{"formula": "Er₃TlS", "sg": "Pnma", "xc": "r²SCAN", "unit cell volume (Z = 4) [Å³]": 508.0}